According to r²SCAN, Li$_{3}$Sc$_{2}$AlS$_{6}$ (C2/m) has a hole effective mass along b of 0.65 m0, a hole effective mass along a of 0.67 m0 and an effective mass of holes along c* of 3.2 m0. At the r2SCAN+rVV10 level, rhombohedral antimony(III) iodide (R$\bar{3}$) shows an ab-plane hole mass of 2.0 m0 and an effective hole mass along the crystallographic c axis of 2.7 m0. At the r2SCAN+U level, Ba$_{8}$FeNb$_{6}$O$_{24}$ (C2/m) shows a hole effective mass along a of 3.7 m0 and a hole effective mass along b of 11 m0. At the r²SCAN level, SrPdVO$_{5}$ (P$\bar{1}$) shows a m$_{h}$* (3° from c) of 1.2 m0, a m*$_{h}$ (10° off [1$\bar{1}$0]) of 12 m0 and a m*$_{h}$ (24° off [110]) of 24 m0. According to r²SCAN, TlCuZrSe$_{3}$ (Cmcm) has a hole effective mass along a of 0.23 m0, an effective hole mass along the crystallographic c axis of 0.69 m0 and a hole effective mass along b of 33 m0. At the r2SCAN+rVV10 level, CsGdHgSe$_{3}$ (Cmcm) shows a hole effective mass along a of 0.33 m0, an effective hole mass along the crystallographic c axis of 1.6 m0 and a hole effective mass along b of 4.1 m0. At the r2SCAN+U level, Mg$_{6}$ZnFeO$_{8}$ (Cmmm) shows a hole effective mass along a of 18 m0. According to r²SCAN, Ba2Ti7O16 (R-3) has an ab-plane hole mass of 3.5 m0 and an effective hole mass along the crystallographic c axis of 3.1 m0.